DFT results

tetragonal Sr2FeVO6 (P4/mmm); PBEsol; cell volume V: 110.4 Å³; number of atoms in the cell: 10; volume per atom: 11.04 Å³
D022 VPt3 (I4/mmm); r2SCAN+rVV10; unit cell volume (8 atoms): 116.5 Å³
tetragonal VFe3N (P4/mmm); MACE-MPA-0 (machine-learned potential); conventional cell volume (5 atoms): 54.60 Å³
tetragonal Mn5NiRhPd (P4/mmm); r2SCAN; unit-cell volume (Z = 1): 113.3 Å³
CuZr (Cmcm); EAM (force field) (remark: doubtful: it relaxed to a cell whose proportions differ from the given one's by over 8%); unit cell volume (8 atoms): 145.5 Å³
cubic NiMg (Pm-3m); PBEsol; unit-cell volume: 27.29 Å³; number of atoms in the cell: 2
rhombohedral AgYTe2 (R3m); HSE06; unit cell volume (hexagonal axes): 450.3 Å³; number of atoms in the cell: 12
MgSiO3 ilmenite; PBE; volume of the unit cell (hexagonal axes): 273.6 Å³; number of formula units Z: 6
CaF2-type CoSi2; rSCAN; cell volume V (Z = 4): 149.9 Å³
tetragonal Ba4BiP2 (I-42d); r2SCAN+rVV10; unit cell volume (28 atoms): 1007 Å³
orthorhombic ThSi2As4 (Cccm); r2SCAN; unit cell volume (Z = 4): 665.0 Å³; volume per atom: 23.75 Å³
cubic ScRu3C (Pm-3m); r2SCAN; unit-cell volume: 66.73 Å³; number of atoms in the cell: 5
monoclinic ordered Mg0.5Hg0.5Se0.25Te0.75 (Pm); LDA; cell volume (8 atoms): 254.7 Å³
perovskite SrBiO3; PBE; volume of the conventional unit cell: 319.2 Å³; number of formula units Z: 4
hexagonal TlOF (P6_3mc); optB86b-vdW; unit cell volume (6 atoms): 88.98 Å³; volume per atom: 14.83 Å³
FeAl (Pm-3m); PBEsol; unit cell volume: 23.05 Å³; number of atoms in the cell: 2
cubic Sr2CuWO6 (Fm-3m); PBEsol; volume of the unit cell: 492.1 Å³; number of formula units Z: 4; volume per atom: 12.30 Å³
monoclinic Ag2CuIn3Sn2 (Pm); r2SCAN; volume of the unit cell (Z = 1): 178.1 Å³
orthorhombic RbNaTiO3 (Cmcm); LDA; unit cell volume (24 atoms): 338.6 Å³; volume per atom: 14.11 Å³
rhombohedral Zn3Cr3O8 (R-3m); r2SCAN+rVV10; cell volume V (hexagonal axes, Z = 3): 430.5 Å³; volume per atom: 10.25 Å³
AlGe2O5(OH) (Pnma); r2SCAN; volume of the conventional unit cell (Z = 4): 342.0 Å³
TiIr (P4/mmm); PBEsol; unit cell volume: 29.20 Å³; number of atoms in the cell: 2; volume per atom: 14.60 Å³
wurtzite InBi; revPBE; cell volume V (Z = 2): 163.8 Å³
trigonal Ta12InGa3C8Sb (P3m1); r2SCAN; conventional cell volume: 348.2 Å³; number of atoms in the cell: 25